Computed values

| Compound | Space group | Method | Result |
|---|---|---|---|
| orthorhombic Ca3GeBr2 | Immm | r2SCAN+rVV10 shifted to the HSE06 gap | refractive index n along [100] at λ = 589 nm 2.65; nb(589 nm) 3.30; nc(589 nm) 3.26 |
| monoclinic In2KF8 | C2/m | r2SCAN shifted to the HSE06 gap | nb(589 nm) 1.53; refractive index at 589 nm in a direction 29° from the a axis 1.53; refractive index at 589 nm at 24° to the c axis 1.82 |